According to r2SCAN, Gd-155 Moessbauer spectrometry of Gd2Tl [P6_3/mmc] has an average Mössbauer isomer shift (IS) referenced to a source in a matrix of SmPd3 of 0.32 mm/s. At the r2SCAN level, Gd-155 Moessbauer spectrometry of Gd2O7V2 [C2] shows an average Mössbauer isomer shift (IS) referenced to a source in a matrix of SmPd3 of 0.51 mm/s. At the r2SCAN level, the 155Gd Mössbauer spectrum of GdAlCO [R-3m] shows an average Mössbauer isomer shift (IS) referenced to a source in a matrix of SmPd3 of 0.44 mm/s.